Q: What does r²SCAN+U give for WYSr₂O₆ (P2₁/c, no. 14)?
A: The effective density of states in the valence band at 300 K is 1.7e+20 per cm³, the energy separation to the next valence band of the same spin is 0.00 eV and the energy separation between the spin-up and spin-down valence-band maxima is 2.54 eV.

Task: estimate the r²SCAN+U result for Mo₃P₄O₁₆ (P2₁/c, no. 14).
Answer: effective density of states in the valence band at 300 K 1.5e+20 per cm³, energy separation to the next valence band of the same spin 0.00 eV and energy separation between the spin-up and spin-down valence-band maxima 1.65 eV

Q: What does r²SCAN+U give for SrVP₂O₈ (P1̄, no. 2)?
A: The effective density of states in the valence band at 300 K is 2.2e+20 per cm³, the energy separation to the next valence band of the same spin is 0.11 eV and the energy separation between the spin-up and spin-down valence-band maxima is 0.43 eV.

Q: What does r²SCAN+rVV10 give for C₁₀H₈Cl₂CuN₂ (P1̄, no. 2)?
A: The effective density of states in the valence band at 300 K is 2e+20 per cm³, the energy separation to the next valence band of the same spin is 0.01 eV and the energy separation between the spin-up and spin-down valence-band maxima is 0.26 eV.